First-principles data

| compound | space group | functional | spectral reflectance R(λ) at 450 nm [%] | spectral reflectance R(λ) at 550 nm [%] | spectral reflectance R(λ) at 633 nm [%] | spectral reflectance R(λ) at 650 nm [%] |
|---|---|---|---|---|---|---|
| Ru5AuGa6 | Immm | r²SCAN | 43 | 46 | 44 | 44 |
| In | Fmmm | r²SCAN | 87 | 84 | 85 | 86 |
| yttrium rhodium arsenide Y₃Rh₄As₄ | Immm | r²SCAN | 46 | 47 | 46 | 46 |
| Cu₃Zn₁₃ intermetallic | Amm2 | r²SCAN | 74 | 68 | 63 | 62 |